DFT results

## Lu₂GeTe₄ (Fd3̄m)
r2SCAN, of the electrons alone, at long wavelengths results
birefringence: 0.000
refraction index: 3.549

## CaThF₆ (P321)
HSE06, of the electrons alone, at long wavelengths results
birefringence: 0.014
refraction index: 1.563

## SrCaIBr₃ (Pc)
r2SCAN, of the electrons alone, at long wavelengths results
birefringence: 0.007
refraction index: 1.836

## YBi2O4I (P4/mmm)
r2SCAN, of the electrons alone results
birefringence: 0.195
refraction index: 2.449

## Be(BF₄)F (Cc)
r2SCAN, of the electrons alone, at long wavelengths results
birefringence: 0.010
refraction index: 1.333

## Pb(SCN)2 (C2/c)
r2SCAN, of the electrons alone, at long wavelengths results
birefringence: 0.589
refraction index: 2.267

## delafossite CuAlO₂ (R3̄m)
HSE06, of the electrons alone, at long wavelengths results
birefringence: 0.260
refraction index: 2.136

## demicheleite-(Br) (BiSBr)
r2SCAN, of the electrons alone results
birefringence: 0.502
refraction index: 2.706

## Ca2LuAgSe4 (Cmmm)
r2SCAN, of the electrons alone, at long wavelengths results
birefringence: 0.036
refraction index: 2.525

## K₂BaSnS₄ (Cm)
r2SCAN, of the electrons alone, at long wavelengths results
birefringence: 0.078
refraction index: 2.081

## AgI (P6̄m2)
r2SCAN, of the electrons alone, at long wavelengths results
birefringence: 0.210
refraction index: 2.473
experiment: AgI (iodyrite, P63mc): size of the birefringence 0.01 (single crystal, at 589 nm); AgI (phase not stated): refractive index 2.21 (at 589 nm)

## Cs2TlBiF6 (Fm-3m)
HSE06, of the electrons alone, at long wavelengths results
birefringence: 0.000
refraction index: 1.603

## Ag₃NbTe₄ (P4̄3m)
r2SCAN, of the electrons alone, at long wavelengths results
birefringence: 0.000
refraction index: 2.683

## CsLiHfZrS₅ (Cm)
r2SCAN, of the electrons alone, at long wavelengths results
birefringence: 0.566
refraction index: 2.222

## LiAgF4 (C2/c)
HSE06, of the electrons alone, at long wavelengths results
birefringence: 0.138
refraction index: 1.578

## WPo₃O₉ (P3̄)
r2SCAN, of the electrons alone, at long wavelengths results
birefringence: 0.271
refraction index: 2.372